DFT results

Crystal & Symmetry & System & Method & Result \\
\hline
Pt$_{3}$BiSb$_{2}$ & Cmcm, #63 & (100) face & DFT (PBEsol) & E$_{surf}$ 0.8 J/m² \\
Sc6AsS5 & C2/m & (131) surface, ending in Sc6AsS5 over Sc6AsS5 & r2SCAN meta-GGA & out-of-plane displacement of outer scandium atoms (positive away from the slab centre) -0.19 Å; out-of-plane displacement of outer sulfur atoms (positive away from the slab centre) 0.10 Å; out-of-plane displacement of outer arsenic atoms (positive away from the slab centre) 0.29 Å \\
BaIr$_{2}$P$_{2}$ & I4/mmm, #139 & (103) face, top layer Ir, then P & r2SCAN meta-GGA & out-of-plane displacement of outer iridium atoms (positive away from the slab centre) -0.41 Å \\
GaAlP2 & C2/m & - & vdW-DF-C09 & mean atomic volume 21 Å³ per atom \\
LiAlB$_{14}$ & Imma, #74 & - & r2SCAN with spin–orbit coupling & undoped conductivity σ along lattice vector a divided by scattering time τ at 900 K 0.0014 ×10¹⁸ per Ω m s; intrinsic σ/τ along b at 900 K 0.0013 ×10¹⁸ per Ω m s; intrinsic c-axis conductivity per unit relaxation time (σ$_{c}$/τ) at T = 900 K 0.00066 ×10¹⁸ per Ω m s \\
Cu$_{3}$GeO$_{2}$(PO$_{4}$)$_{2}$ & P2$_{1}$/m, #11 & - & r2SCAN meta-GGA & average vibrational frequency of the copper atoms 196 cm⁻¹; average vibrational frequency of the germanium atoms 299 cm⁻¹; average vibrational frequency of the phosphorus atoms 637 cm⁻¹; average vibrational frequency of the oxygen atoms 509 cm⁻¹ \\
LiMgPtSn & F$\bar{4}$3m, #216 & - & r2SCAN meta-GGA & optical absorption per unit volume of a small spherical particle in water between 400 and 700 nm 23 μm²/μm³; optical absorption per unit volume of a small spherical particle in water between 700 and 1350 nm 6.3 μm²/μm³ \\
GaRhF$_{6}$ & R$\bar{3}$, #148 & - & DFT (PBEsol) & mean atomic volume 12 Å³ per atom \\
CmIr$_{3}$P & I4mm, #107 & - & r2SCAN meta-GGA & optical absorption per unit volume of a small spherical particle in water between 400 and 700 nm 13 μm²/μm³; optical absorption per unit volume of a small spherical particle in water between 700 and 1350 nm 3.9 μm²/μm³ \\
InGeTe$_{3}$ & P$\bar{3}$1m, #162 & free holes & HSE06 with spin–orbit coupling & thermopower at 900 K for a doping level of 1e+18 cm⁻³ 316 uV/K; thermopower at 900 K for a doping level of 1e+19 cm⁻³ 433 uV/K; thermopower at 900 K for a doping level of 1e+20 cm⁻³ 264 uV/K; thermopower at 900 K for a doping level of 1e+21 cm⁻³ 127 uV/K \\
Ta$_{12}$Sn$_{3}$As & Pmmm, #47 & - & r2SCAN meta-GGA & Drude plasma frequency 3.10 eV; rms Fermi velocity ⟨v_F²⟩^(1/2) 2.50 ×10⁵ m/s; ρλ 15.3 ×10⁻¹⁶ Ω m²; smallest intraband plasma frequency 2.98 eV; ω$_{p}$,max 3.20 eV; figure of merit ρλ along the optimal transport axis 14.6 ×10⁻¹⁶ Ω m² \\
1T-ZrS$_{2}$ & - & substitutional P impurity at the S site & r2SCAN+rVV10 with HSE06 band edges & (3+/1-) level relative to the valence band maximum 0.76 eV; (3+/1-) level's depth below the conduction band minimum 0.91 eV \\